Np3O10U2 (space group #2) by r2SCAN+U => energy above the hull (EAH) 0.0 meV/atom, D_calc 11.05 g/cc
BaAgAuF6 (space group C2) by r²SCAN => energy above the hull (EAH) 73 meV/atom, cohesive energy (E_coh) 3.69 eV/atom, D_calc 5.94 g/cc, formation energy E_f calculated with spin–orbit coupling (SOC) -2.195 eV/atom